Computed values

Ca3RuInP4 in P2/m / r2SCAN / unit cell volume (18 atoms): 409.3 Å³ / volume per atom: 22.74 Å³
Y2Ni2Sn in Immm / r2SCAN / conventional cell volume: 198.4 Å³ / number of atoms in the cell: 10
Mg5ZnO6 in C2/m / PBEsol / conventional cell volume: 226.0 Å³ / number of formula units Z: 2 / volume per atom: 9.415 Å³
Te2As2Se in R-3m / r2SCAN+D3(BJ) / unit cell volume (hexagonal axes): 396.8 Å³ / number of atoms in the cell: 15
Ni6RuZn in I41/amd / r2SCAN / unit cell volume (64 atoms): 720.6 Å³ / volume per atom: 11.26 Å³
USi3 in Pm-3m / r2SCAN / cell volume V: 65.24 Å³ / number of formula units Z: 1
Ag4ZnS3 in Cc / r2SCAN+rVV10 / unit cell volume (32 atoms): 618.2 Å³
HfMoCo2Si2 in Pmn2_1 / PBE / cell volume V: 161.5 Å³ / number of formula units Z: 2
BaSrFe2O6 in Fm-3m / SCAN+rVV10 / conventional cell volume: 465.8 Å³ / number of formula units Z: 4
C6Cl4F8N2O6 in P-1 / HSE06+D3(BJ) / unit-cell volume (Z = 1): 394.9 Å³
PtNi3GeSi in P3m1 / TPSS / cell volume V: 149.5 Å³ / number of formula units Z: 2
ZrTaV2Se6 in P-1 / r2SCAN+rVV10 / conventional cell volume: 832.0 Å³ / number of atoms in the cell: 40 / volume per atom: 20.80 Å³